Computed values

crystal & symmetry & system & functional & remark & result \\
\hline
ScCoRh2Ga4 & R-3m & - & DFT (r2SCAN) & - & elastic constant (C11) 247 GPa; elastic constant (C12) 116 GPa; elastic constant (C13) 86.4 GPa; elastic constant (C33) 128 GPa; elastic constant (C44) 58.5 GPa; elastic constant (C14) -37.4 GPa \\
RbCaMnBr5 & C2/c & - & r²SCAN+U+rVV10 & - & volume 35 Å³ per atom \\
CoNi4Ru2Si4 & P3m1, trigonal & - & DFT (PBEsol) & - & volume 12 Å³ per atom \\
AgTaF6 & R-3, rhombohedral & conduction-band electrons & HSE06 + SOC & The electrons are so heavy that they may hop rather than move in bands, which the calculation assumes & Seebeck coefficient at 600 K (doping 1e+18 per cm³) -822 μV/K; Seebeck coefficient at 600 K (doping 1e+19 per cm³) -623 μV/K; Seebeck coefficient at 600 K (doping 1e+20 per cm³) -425 μV/K; Seebeck coefficient at 600 K (doping 1e+21 per cm³) -226 μV/K \\
Ti4AuC2Bi & P-6m2, hexagonal & - & DFT (r2SCAN) & - & resistivity times mean free path along worst axis 19.7 ×10⁻¹⁶ Ω m² \\
PuClF & P-6m2, hexagonal & - & r²SCAN shifted to the HSE06 gap & - & calculated onset above band gap 0.12 eV; onset of direct absorption at 10 per μm 1.22 eV; efficiency of an ideal solar cell 0.5 μm thick by direct absorption 29.5 % \\
NbW9 & P-1 & - & DFT (r2SCAN) & - & density 18.05 g/cm³; energy above competing phases 0 meV/atom; cohesive energy 7.84 eV/atom; states at Fermi level 0.36 per eV per atom \\
In5Ga4Bi2 & C2/m & - & DFT (r2SCAN) & - & resistivity times mean free path along worst axis 24.0 ×10⁻¹⁶ Ω m² \\
CuAu4 & I4/mmm & - & DFT (r2SCAN) & - & unscreened plasma energy of free electrons 8.72 eV; least unscreened plasma energy over polarisations 8.37 eV; plasmonic quality −ε1/ε2 at 633 nm 1.9; sunlight absorbed by an opaque piece 21 %; daylight through a 10 nm film 49 %; mean interband ε2 from 800 to 2500 nm 4.6 \\
ScAlTeO6 & P-31c, trigonal & - & GW (G0W0 from r²SCAN) & - & calculated least direct gap 6.41 eV; quasiparticle weight at valence top 0.78; quasiparticle weight at conduction bottom 0.81; calculated band gap with spin-orbit coupling 6.32 eV; calculated least direct gap with spin-orbit coupling 6.42 eV \\
VRh5Zn4 & P4/mmm, tetragonal & - & DFT (r2SCAN) & - & electrons per atom (filled shells, V 3d) 3.7; band centre from the Fermi level (filled shells, V 3d) -2.65 eV; electrons per atom (filled shells, Rh 4d) 8.6; band centre from the Fermi level (filled shells, Rh 4d) -2.42 eV; electrons per atom (filled shells, Zn 3d) 10; band centre from the Fermi level (filled shells, Zn 3d) -6.85 eV \\
LaMg2Au2Ge2 & R-3m & - & DFT (r2SCAN) & - & electrons per atom (filled shells, La 5d) 2.2; band centre from the Fermi level (filled shells, La 5d) -2.70 eV; electrons per atom (filled shells, La 4f) 0.2; band centre from the Fermi level (filled shells, La 4f) -1.74 eV; electrons per atom (filled shells, Au 5d) 9.7; band centre from the Fermi level (filled shells, Au 5d) -5.43 eV \\
Ti2RuAl3 & P63/mmc & - & DFT (r2SCAN) & - & net moment 0.1 μB per atom \\
SrCoIn5 & P4/mmm, tetragonal & - & DFT (r2SCAN) & metallic, and in good metals electrons carry most of the heat & bulk over shear modulus 1.57; longitudinal sound speed 3.65 km/s; transverse sound speed 2.14 km/s; mean sound speed 2.37 km/s; Debye temperature 245 K; minimum lattice thermal conductivity 0.53 W/(m K) \\
Sr2ScAlO5 & Cmc2_1, orthorhombic & - & r²SCAN shifted to the HSE06 gap & - & refractive index at 589 nm (along a) 1.86; refractive index at 589 nm (along b) 1.85; refractive index at 589 nm (along c) 1.82 \\
Hf5Mn4Ag & P4/mmm, tetragonal & - & DFT (r2SCAN) & - & magnetisation 0.34 T; spin polarisation at Fermi level -33 % \\